Simulation summary

According to r2SCAN, InAl2AsSb2 in Cm has a unit cell volume (Z = 2) of 348.8 Å³.
At the PBE level, ScCo3C in Pm-3m shows a unit cell volume of 54.98 Å³ and a number of atoms in the cell of 5.
According to r2SCAN, AgIn2PSe2 in I-4m2 has a unit cell volume (12 atoms) of 327.5 Å³ and a volume per atom of 27.29 Å³.
At the PBE level, Cs10Ni2O4Te3 in Pmmm shows a unit cell volume of 753.5 Å³ and a number of atoms in the cell of 19.
At the PET-MAD-S 1.6 (machine-learned potential) level, In2GaSbAs2 in P3m1 shows a unit cell volume (12 atoms) of 343.4 Å³.
According to r2SCAN, LaAuO2 in P6_3/mmc has a unit cell volume of 155.0 Å³ and a number of atoms in the cell of 8.
At the r2SCAN level, LiAg2Si in Fm-3m shows a unit cell volume of 242.3 Å³, a number of atoms in the cell of 16 and a volume per atom of 15.14 Å³.
At the PET-OMAD-S+D3(BJ) (machine-learned potential) level, YAgTe2 in P-3m1 shows a unit cell volume (Z = 1) of 104.1 Å³.
At the PET-MAD-S 1.6 (machine-learned potential) level, Zn2SnSiO6 in R3 shows a unit cell volume (hexagonal axes) of 294.5 Å³, a number of atoms in the cell of 30 and a volume per atom of 9.815 Å³.
At the PBEsol level, Er2Ni2Al in Immm shows a unit cell volume of 178.5 Å³ and a number of formula units Z of 2.
According to PBE, SbVC2 in P6_3mc has a unit cell volume of 112.7 Å³, a number of formula units Z of 2 and a volume per atom of 14.08 Å³.
At the LDA level, 4H-SnSe2 in P63mc shows a unit cell volume (6 atoms) of 145.5 Å³ and a volume per atom of 24.24 Å³.